Calculated properties

PBE gives Au5Cu (space group R32) a cell volume V (hexagonal axes, Z = 3) of 308.3 Å³.

r²SCAN gives Mo$_3$Ni$_2$Se$_4$ (space group #2) a cell volume V of 348.5 Å³, a number of atoms in the cell of 18 and a volume per atom of 19.36 Å³.

r²SCANh predicts that chalcopyrite AlCuSe$_2$ (space group #122) has a cell volume V (Z = 4) of 345.4 Å³ and a volume per atom of 21.59 Å³.

r²SCAN+rVV10 gives TcBaN$_3$ (space group #63) a cell volume V of 319.9 Å³, a number of formula units Z of 4 and a volume per atom of 16.00 Å³.

PBEsol gives Al$_2$Ga$_2$SbP$_3$ (space group #6) a cell volume V of 355.2 Å³ and a number of formula units Z of 2.

HISS predicts that tetragonal GeP (space group I4mm) has a cell volume V of 69.68 Å³ and a number of atoms in the cell of 4.

r²SCAN+rVV10 gives chalcopyrite SnCdSb$_2$ a cell volume V (Z = 4) of 550.6 Å³.

r²SCAN+rVV10 gives CrO$_2$ (space group #122) a cell volume V of 190.3 Å³ and a number of atoms in the cell of 12.

HSE06 predicts that CaCu$_3$CoGe$_2$TaO$_{12}$ (space group #2) has a cell volume V of 194.6 Å³ and a number of atoms in the cell of 20.

PBE+D3(BJ) gives Bi$_2$SbAsSe$_3$Te$_3$ (space group #6) a cell volume V (Z = 2) of 573.0 Å³.

r²SCAN+SOC predicts that SnPtCd (space group #216) has a cell volume V of 259.5 Å³, a number of formula units Z of 4 and a volume per atom of 21.63 Å³.

r²SCAN predicts that Si$_2$BAs (space group #122) has a cell volume V of 259.4 Å³, a number of formula units Z of 4 and a volume per atom of 16.21 Å³.

r²SCAN predicts that CdCuNa$_2$F$_7$ (space group #74) has a cell volume V of 574.2 Å³ and a number of formula units Z of 4.

PBE predicts that FeCo (space group #166) has a cell volume V (hexagonal axes, Z = 3) of 68.81 Å³.

PBE+D3(BJ) gives Bi$_2$Sb$_2$S$_3$Se$_3$ (space group #8) a cell volume V of 507.9 Å³, a number of formula units Z of 2 and a volume per atom of 25.39 Å³.

MACE-MPA-0 (machine-learned potential) gives ScAsO$_4$ (space group #88) a cell volume V (24 atoms) of 259.5 Å³.